{"formula": "CuO2F2", "sg": "C2/m, No. 12", "case": "Sn dopant on a Cu site, 25% Sn doping", "xc": "r2SCAN+D3(BJ)", "largest spin moment on one atom [μB]": 0.656}